DFT results

| Formula | Symmetry | Case | Method | Result |
|---|---|---|---|---|
| Y$_4$PdPtAl$_2$ | Pmm2, orthorhombic | superlattice, 1/1 stacking | PBEsol+DMFT | maximum PM-phase persistent d-shell moment 0.020 μB; largest instantaneous d-shell magnetic moment 0.746 μB; quasiparticle mass enhancement 1.001 |
| VPd5 | Cmmm | -0.8% biaxial strain in the (100) plane | PBEsol+DMFT | maximum PM-phase persistent d-shell moment 1.117 μB; largest instantaneous d-shell magnetic moment 2.171 μB; quasiparticle mass enhancement 1.695 |
| Fe$_4$Al$_3$ | I4/mmm, tetragonal | under uniaxial strain of +1.5% in the [001] direction | PBEsol+DMFT | maximum PM-phase persistent d-shell moment 1.544 μB; largest instantaneous d-shell magnetic moment 2.204 μB; quasiparticle mass enhancement 3.671 |
| Fe$_5$Al$_3$ | Cmmm, orthorhombic | under uniaxial strain of -0.75% in the [001] direction | PBEsol+DMFT | maximum PM-phase persistent d-shell moment 2.060 μB; largest instantaneous d-shell magnetic moment 2.438 μB |